Calculated properties

Q: What does r2SCAN+D3(BJ) give for a Te-for-Se substitution (TeSe) in MoS₃SeTa (No. 160) (1-in-4 replacement)?
A: The density of states within about 0.4 eV of the Fermi level is 0.365 states/eV per atom.

Q: What does optB88-vdW give for LaCo2P (Cmmm) (no spin)?
A: The density of states within about 0.4 eV of the Fermi level is 0.820 states/eV per atom.

Task: estimate the DFT (r2SCAN) result for NbO₆Ta₂W (No. 146).
Answer: density of states within about 0.4 eV of the Fermi level 0.570 states/eV per atom and highest zone-centre vibration of the computed cell 598.3 cm⁻¹

Q: What does AM05 give for BiInSn (No. 62)?
A: The density of states within about 0.4 eV of the Fermi level is 0.537 states/eV per atom.

Task: estimate the DFT (PBEsol) result for In₃Rh (No. 136) (pressure: 6 GPa).
Answer: density of states within about 0.4 eV of the Fermi level 0.262 states/eV per atom

Q: What does DFT (PBEsol) give for an Au-for-Pt substitution (AuPt) in Mg₂PtSr (No. 160) (1-in-8 replacement)?
A: The density of states within about 0.4 eV of the Fermi level is 0.558 states/eV per atom.

Q: What does DFT (PBEsol) give for CuFeGe (No. 63)?
A: The density of states within about 0.4 eV of the Fermi level is 0.598 states/eV per atom and the largest spin moment on one atom is 2.021 μB.

Q: What does hybrid DFT (HSE06) give for a neutral missing Ga atom (VGa) in Ga₂InRuSc₄ (No. 166) (calculated in a cell of 32 atoms)?
A: The density of states within about 0.4 eV of the Fermi level is 0.335 states/eV per atom.

Task: estimate the r2SCAN+D3(BJ)-ATM result for a Zn-for-Mg substitution (ZnMg) (next to 2 Ag, 8 Mg and 2 Y) in AgMg₄Y (No. 51) (1-in-16 replacement).
Answer: density of states within about 0.4 eV of the Fermi level 0.441 states/eV per atom

Q: What does DFT (PBEsol) give for a neutral Ta-on-Co antisite (site 3 of 3) in TaMoCo4 (C2/m) (36-atom cell) (remark: doubtful: it relaxed to a cell whose proportions differ from the given one's by over 8%)?
A: The density of states within about 0.4 eV of the Fermi level is 1.357 states/eV per atom, the spin polarisation near the Fermi level is -2.76 %, the net spin moment of the cell is 1.856 μB and the largest spin moment on one atom is 0.176 μB.

Task: estimate the AM05 result for CuMgY₂ (No. 65).
Answer: density of states within about 0.4 eV of the Fermi level 0.967 states/eV per atom

Task: estimate the revTPSS result for ordered Mo₀.₅W₀.₅Ir₃Ge₄ (No. 146).
Answer: density of states within about 0.4 eV of the Fermi level 0.476 states/eV per atom

Task: estimate the mBEEF result for As₃B₄In₂N₃ (No. 156).
Answer: density of states within about 0.4 eV of the Fermi level 0.143 states/eV per atom

Task: estimate the DFT (PBEsol) result for Ni7PdCu2Ag2 (P1).
Answer: density of states within about 0.4 eV of the Fermi level 1.425 states/eV per atom, spin polarisation near the Fermi level -48.49 %, largest spin moment on one atom 0.513 μB and energy of mixing from Pd4CuAg and Ni4CuAg in the C2/m structure 10.04 meV/atom

Q: What does DFT-LDA give for a neutral missing Ni atom (VNi) in Mg₁₁NiSr (No. 12) (calculated in a cell of 52 atoms)?
A: The density of states within about 0.4 eV of the Fermi level is 0.548 states/eV per atom.

Task: estimate the DFT (r2SCAN) result for a Ta-for-Hf substitution (TaHf) in Cu₃HfTi (No. 129) (1-in-8 replacement).
Answer: density of states within about 0.4 eV of the Fermi level 0.445 states/eV per atom

Q: What does DFT (PBEsol) give for Co₃Ge₄PtZr₂ (No. 115)?
A: The density of states within about 0.4 eV of the Fermi level is 0.557 states/eV per atom.

Task: estimate the DFT-LDA result for BLaPdRh₂ (No. 123).
Answer: density of states within about 0.4 eV of the Fermi level 0.231 states/eV per atom

Task: estimate the MS0 result for Hf₂NZn (No. 166).
Answer: density of states within about 0.4 eV of the Fermi level 0.384 states/eV per atom

Q: What does DFT (r2SCAN) give for In₃Te₃Y₁₀ (No. 189)?
A: The density of states within about 0.4 eV of the Fermi level is 0.702 states/eV per atom.

Q: What does DFT (r2SCAN) give for a neutral Sc vacancy in Sc3Pt2Sn3 (P31m) (24-atom cell)?
A: The density of states within about 0.4 eV of the Fermi level is 0.429 states/eV per atom.

Task: estimate the rev-vdW-DF2 result for PtPd3Se8 (C2/m).
Answer: density of states within about 0.4 eV of the Fermi level 0.397 states/eV per atom

Task: estimate the HSEsol result for a neutral Ca antisite on the Rh site (CaRh) in Ca₂In₃Rh (No. 166) (calculated in a cell of 24 atoms).
Answer: density of states within about 0.4 eV of the Fermi level 0.398 states/eV per atom

Task: estimate the DFT-LDA result for a substitutional Sc dopant (ScFe) in bcc iron (1-in-32 replacement).
Answer: density of states within about 0.4 eV of the Fermi level 1.051 states/eV per atom, spin polarisation near the Fermi level 21.22 %, net spin moment of the cell 67.15 μB and largest spin moment on one atom 2.210 μB